Compound; Symmetry; Theory; Result
Li4CuPu3S8; R-3m; r²SCAN; "⟨V_Bader⟩(Li) 3.9 Å³; ⟨V_Bader⟩(Cu) 12.8 Å³; ⟨V_Bader⟩(Pu) 18.9 Å³; ⟨V_Bader⟩(S) 29.1 Å³"
monoclinic CuSr2AsN; P2_1/m; r²SCAN; "⟨V_Bader⟩(Sr) 19.3 Å³; ⟨V_Bader⟩(Cu) 17.0 Å³; ⟨V_Bader⟩(As) 35.7 Å³; ⟨V_Bader⟩(N) 18.5 Å³"
hexagonal Rh12Sc2P7; P-6; r²SCAN; "⟨V_Bader⟩(Sc) 10.7 Å³; ⟨V_Bader⟩(Rh) 15.2 Å³; ⟨V_Bader⟩(P) 13.1 Å³"
Li2BaCu2P2; R-3m; r²SCAN; "⟨V_Bader⟩(Li) 3.4 Å³; ⟨V_Bader⟩(Ba) 26.0 Å³; ⟨V_Bader⟩(Cu) 17.2 Å³; ⟨V_Bader⟩(P) 27.3 Å³"